tetragonal SrAg2SiTe4 (I-42m), temperature: 300
functional: PET-OMAD, anharmonic (SCPH) (on a structure that the potential relaxed and DFT didn't)
minimum static SCPH frequency in the supercell at 300 K with a machine-learning interatomic potential: -21 cm⁻¹
SCPH static frequency of the lowest cell-doubling phonon at 300 K with an MLIP: -19 cm⁻¹
degree of anharmonicity σ at 300 K from SCPH with a machine-learning potential: 0.51

tetragonal AlNaSe2 (I4/mcm), temperature: 300
functional: PET-MAD, anharmonic (SCPH), on a structure that the potential relaxed and DFT didn't
minimum static SCPH frequency in the supercell at 300 K with a machine-learning interatomic potential: 33 cm⁻¹
SCPH static frequency of the lowest cell-doubling phonon at 300 K with an MLIP: 38 cm⁻¹
degree of anharmonicity σ at 300 K from SCPH with a machine-learning potential: 0.23
vibrational contribution to the free energy at 300 K by SCPH with a machine-learned force field (MLFF): -26.9 meV atom⁻¹
onset temperature of phonon stability (SCPH, ML potential): 0.0 K

RbNaNiF6 (R3m), temperature: 300
functional: PET-OMat, anharmonic (SCPH) (on a structure that the potential relaxed and DFT didn't)
minimum static SCPH frequency in the supercell at 300 K with a machine-learning interatomic potential: -24 cm⁻¹
SCPH static frequency of the lowest cell-doubling phonon at 300 K with an MLIP: -24 cm⁻¹
static ω(Γ) of the lowest optical mode, if IR-active, at T = 300 K (SCPH, MLIP): -5 cm⁻¹
degree of anharmonicity σ at 300 K from SCPH with a machine-learning potential: 0.33

hexagonal lithium zinc antimonide (P63mc), temperature: 300
functional: PET-OMAD, anharmonic (SCPH) (on a structure that the potential relaxed and DFT didn't)
minimum static SCPH frequency in the supercell at 300 K with a machine-learning interatomic potential: 19 cm⁻¹
SCPH static frequency of the lowest cell-doubling phonon at 300 K with an MLIP: 19 cm⁻¹
degree of anharmonicity σ at 300 K from SCPH with a machine-learning potential: 0.31
vibrational contribution to the free energy at 300 K by SCPH with a machine-learned force field (MLFF): -30.7 meV atom⁻¹
onset temperature of phonon stability (SCPH, ML potential): 0.0 K

rhombohedral thallium antimony telluride (R-3m), temperature: 300
functional: PET-OMat, anharmonic (SCPH), on a structure that the potential relaxed and DFT didn't
minimum static SCPH frequency in the supercell at 300 K with a machine-learning interatomic potential: 16 cm⁻¹
SCPH static frequency of the lowest cell-doubling phonon at 300 K with an MLIP: 22 cm⁻¹
static ω(Γ) of the lowest optical mode, if IR-active, at T = 300 K (SCPH, MLIP): 36 cm⁻¹
degree of anharmonicity σ at 300 K from SCPH with a machine-learning potential: 0.40
vibrational contribution to the free energy at 300 K by SCPH with a machine-learned force field (MLFF): -96.3 meV atom⁻¹
onset temperature of phonon stability (SCPH, ML potential): 0.0 K

tetragonal calcium tungstate, temperature: 300
functional: PET-MAD, anharmonic (SCPH), on a structure that the potential relaxed and DFT didn't
minimum static SCPH frequency in the supercell at 300 K with a machine-learning interatomic potential: 53 cm⁻¹
SCPH static frequency of the lowest cell-doubling phonon at 300 K with an MLIP: 53 cm⁻¹
degree of anharmonicity σ at 300 K from SCPH with a machine-learning potential: 0.20
vibrational contribution to the free energy at 300 K by SCPH with a machine-learned force field (MLFF): 38.0 meV atom⁻¹
onset temperature of phonon stability (SCPH, ML potential): 0.0 K

monoclinic AlGaO3 (C2/m), temperature: 300
functional: PET-MAD, anharmonic (SCPH), on a structure that the potential relaxed and DFT didn't
minimum static SCPH frequency in the supercell at 300 K with a machine-learning interatomic potential: 64 cm⁻¹
SCPH static frequency of the lowest cell-doubling phonon at 300 K with an MLIP: 80 cm⁻¹
degree of anharmonicity σ at 300 K from SCPH with a machine-learning potential: 0.20
vibrational contribution to the free energy at 300 K by SCPH with a machine-learned force field (MLFF): 64.7 meV atom⁻¹
onset temperature of phonon stability (SCPH, ML potential): 0.0 K

BaPdH3 (Pm-3m), temperature: 300
functional: PET-OMAD, anharmonic (SCPH), on a structure that the potential relaxed and DFT didn't
minimum static SCPH frequency in the supercell at 300 K with a machine-learning interatomic potential: -152 cm⁻¹
SCPH static frequency of the lowest cell-doubling phonon at 300 K with an MLIP: -152 cm⁻¹
σ^A (300 K, SCPH, MLIP, incl. zero-point motion): 0.58
MLIP-based SCPH anharmonicity σ at T = 300 K excluding zero-point fluctuations: 0.44

hexagonal Ga3ScO3N2 (P63/mmc), temperature: 300
functional: PET-MAD, anharmonic (SCPH), on a structure that the potential relaxed and DFT didn't
minimum static SCPH frequency in the supercell at 300 K with a machine-learning interatomic potential: 53 cm⁻¹
SCPH static frequency of the lowest cell-doubling phonon at 300 K with an MLIP: 121 cm⁻¹
degree of anharmonicity σ at 300 K from SCPH with a machine-learning potential: 0.21
vibrational contribution to the free energy at 300 K by SCPH with a machine-learned force field (MLFF): 49.4 meV atom⁻¹
onset temperature of phonon stability (SCPH, ML potential): 0.0 K

rhombohedral CdAg2CaCl6 (R-3), temperature: 300
functional: PET-OMAD, anharmonic (SCPH) (on a structure that the potential relaxed and DFT didn't)
minimum static SCPH frequency in the supercell at 300 K with a machine-learning interatomic potential: 18 cm⁻¹
SCPH static frequency of the lowest cell-doubling phonon at 300 K with an MLIP: 21 cm⁻¹
degree of anharmonicity σ at 300 K from SCPH with a machine-learning potential: 0.44
vibrational contribution to the free energy at 300 K by SCPH with a machine-learned force field (MLFF): -51.7 meV atom⁻¹
onset temperature of phonon stability (SCPH, ML potential): 0.0 K

RbScSi (P4/nmm), temperature: 300
functional: PET-OMAD, anharmonic (SCPH), on a structure that the potential relaxed and DFT didn't
minimum static SCPH frequency in the supercell at 300 K with a machine-learning interatomic potential: 28 cm⁻¹
SCPH static frequency of the lowest cell-doubling phonon at 300 K with an MLIP: 28 cm⁻¹
degree of anharmonicity σ at 300 K from SCPH with a machine-learning potential: 0.22
vibrational contribution to the free energy at 300 K by SCPH with a machine-learned force field (MLFF): -35.8 meV atom⁻¹
onset temperature of phonon stability (SCPH, ML potential): 0.0 K

orthorhombic Ag2Na4Se3 (Immm), temperature: 300
functional: PET-MAD, anharmonic (SCPH), on a structure that the potential relaxed and DFT didn't
minimum static SCPH frequency in the supercell at 300 K with a machine-learning interatomic potential: -32 cm⁻¹
SCPH static frequency of the lowest cell-doubling phonon at 300 K with an MLIP: -27 cm⁻¹
static ω(Γ) of the lowest optical mode, if IR-active, at T = 300 K (SCPH, MLIP): -32 cm⁻¹
degree of anharmonicity σ at 300 K from SCPH with a machine-learning potential: 0.67

tetragonal Be4LaLiC4 (P4/mmm), temperature: 300
functional: PET-OMat, anharmonic (SCPH), on a structure that the potential relaxed and DFT didn't
minimum static SCPH frequency in the supercell at 300 K with a machine-learning interatomic potential: -7 cm⁻¹
SCPH static frequency of the lowest cell-doubling phonon at 300 K with an MLIP: -7 cm⁻¹
degree of anharmonicity σ at 300 K from SCPH with a machine-learning potential: 0.30
vibrational contribution to the free energy at 300 K by SCPH with a machine-learned force field (MLFF): 70.3 meV atom⁻¹
onset temperature of phonon stability (SCPH, ML potential): 380 K

tetragonal YNaRb2Sb2 (P-4m2), temperature: 300
functional: PET-MAD, anharmonic (SCPH), on a structure that the potential relaxed and DFT didn't
minimum static SCPH frequency in the supercell at 300 K with a machine-learning interatomic potential: 22 cm⁻¹
SCPH static frequency of the lowest cell-doubling phonon at 300 K with an MLIP: 22 cm⁻¹
static ω(Γ) of the lowest optical mode, if IR-active, at T = 300 K (SCPH, MLIP): 54 cm⁻¹
degree of anharmonicity σ at 300 K from SCPH with a machine-learning potential: 0.22
vibrational contribution to the free energy at 300 K by SCPH with a machine-learned force field (MLFF): -62.5 meV atom⁻¹
onset temperature of phonon stability (SCPH, ML potential): 0.0 K

tetragonal Cu4TlSe3 (P4/mmm), temperature: 300
functional: PET-MAD, anharmonic (SCPH), on a structure that the potential relaxed and DFT didn't
minimum static SCPH frequency in the supercell at 300 K with a machine-learning interatomic potential: 17 cm⁻¹
SCPH static frequency of the lowest cell-doubling phonon at 300 K with an MLIP: 18 cm⁻¹
σ^A (300 K, SCPH, MLIP, incl. zero-point motion): 0.48
vibrational contribution to the free energy at 300 K by SCPH with a machine-learned force field (MLFF): -66.2 meV atom⁻¹
onset temperature of phonon stability (SCPH, ML potential): 0.0 K
MLIP-based SCPH anharmonicity σ at T = 300 K excluding zero-point fluctuations: 0.48

rhombohedral LiSbTe2 (R-3m), temperature: 300
functional: PET-OMAD, anharmonic (SCPH) (on a structure that the potential relaxed and DFT didn't)
minimum static SCPH frequency in the supercell at 300 K with a machine-learning interatomic potential: 19 cm⁻¹
SCPH static frequency of the lowest cell-doubling phonon at 300 K with an MLIP: 26 cm⁻¹
static ω(Γ) of the lowest optical mode, if IR-active, at T = 300 K (SCPH, MLIP): 57 cm⁻¹
degree of anharmonicity σ at 300 K from SCPH with a machine-learning potential: 0.37
vibrational contribution to the free energy at 300 K by SCPH with a machine-learned force field (MLFF): -57.8 meV atom⁻¹
onset temperature of phonon stability (SCPH, ML potential): 0.0 K

hexagonal MgRbSb (P63/mmc), temperature: 300
functional: PET-MAD, anharmonic (SCPH), on a structure that the potential relaxed and DFT didn't
minimum static SCPH frequency in the supercell at 300 K with a machine-learning interatomic potential: 26 cm⁻¹
SCPH static frequency of the lowest cell-doubling phonon at 300 K with an MLIP: 26 cm⁻¹
degree of anharmonicity σ at 300 K from SCPH with a machine-learning potential: 0.25
vibrational contribution to the free energy at 300 K by SCPH with a machine-learned force field (MLFF): -54.2 meV atom⁻¹
onset temperature of phonon stability (SCPH, ML potential): 0.0 K